DFT results

r²SCAN predicts that La₃Zn₄Ge₄ in Immm, no. 71 has a λ at the reflectance dip of 560 nm and a dip reflectivity R_dip of 49 %. r²SCAN gives Gd2Ir2Be in Immm a bare plasma frequency ωpl of 4.18 eV, a √⟨v_F²⟩ of 5.40 ×10⁵ m/s, a ρ0 × λ of 16.3 ×10⁻¹⁶ Ω m², a smallest principal plasma frequency of 3.19 eV, a maximum plasma frequency of 5.57 eV and a product of resistivity and electron mean free path along the most favourable axis of 9.70 ×10⁻¹⁶ Ω m².